Computed values

| Crystal | Symmetry | Case | Method | Remark | Result |
|---|---|---|---|---|---|
| Sr2Sc2(B2O5)(BO3)2 | P-1 | Eu on Sr's site | r²SCAN with HSE06 band edges | - | number of singly occupied orbitals in the +1 charge state 6; number of singly occupied orbitals in the 0 charge state 7 |
| Ba2Zn4GaSn3 | No. 115 | - | r2SCAN meta-GGA | - | 5p orbital population per Ba atom (occupied states) 6.0; occupied Ba 5p band center relative to the Fermi level -13.68 eV; 3d orbital population per Zn atom (occupied states) 10; occupied Zn 3d band center relative to the Fermi level -7.49 eV; 4s orbital population per Ga atom (occupied states) 1.6; occupied Ga 4s band center relative to the Fermi level -5.57 eV |
| monolayer MgBr2 stacked on monolayer In2Se3-oct | - | - | r²SCAN+rVV10 with HSE06 band edges | this method failed a lab check: barrier for holes | ΔE_v (In2Se3-oct relative to MgBr2) 1.15 eV |
| CoNi2InN | No. 123 | - | r2SCAN meta-GGA | - | G 69.2 GPa; tensile modulus 186 GPa; Poisson's ratio 0.34; density 8.97 g cm⁻³; hydrostatic bulk modulus 198 GPa; universal anisotropy index (5G_V/G_R + K_V/K_R − 6) 0.19 |
| LiBa4Ta3O12 | No. 229 | neutral vacancy on the oxygen sublattice (6-fold site), simulation box of 40 atoms | MGGAC | - | calculated largest eigenvalue gap in the neighborhood of the Fermi level 1.890 eV; calculated HOMO-LUMO energy gap ΔE_HL 0.710 eV |
| Ba2NiO4 | No. 139 | - | r2SCAN meta-GGA | - | MFA critical temperature T_c 534 K; T_CW 534 K; magnon bandwidth 735 meV |
| Sr2FeO3 | Immm | at 300 K | r²SCAN+U | - | median mean free path (MFP) of heat-conducting phonons 24 nm; thermal-conductivity-weighted median phonon group velocity 3.2 km/s; τ_median of heat-conducting phonons 6.7 ps |
| KBiP2Se6 | No. 4 | - | r²SCAN+rVV10 | - | average atomic basin volume of potassium from Bader analysis 21.2 Å3; average atomic basin volume of bismuth from Bader analysis 23.8 Å3; average atomic basin volume of phosphorus from Bader analysis 15.0 Å3; average atomic basin volume of selenium from Bader analysis 32.5 Å3 |